cubic Nb2F5 (space group No. 229) by r2SCAN → 50 K vibrational entropy 10.5 J/(mol K), 100 K vibrational entropy 38.5 J/(mol K), 200 K vibrational entropy 102.2 J/(mol K), 298 K vibrational entropy 155.4 J/(mol K), 600 K vibrational entropy 265.3 J/(mol K), 1000 K vibrational entropy 351.4 J/(mol K)
monoclinic GaAl2N3 (space group No. 9) by r2SCAN → 50 K vibrational entropy 1.8 J/(mol K), 100 K vibrational entropy 10.2 J/(mol K), 200 K vibrational entropy 39.6 J/(mol K), 298 K vibrational entropy 71.4 J/(mol K), 600 K vibrational entropy 151.8 J/(mol K), 1000 K vibrational entropy 222.0 J/(mol K)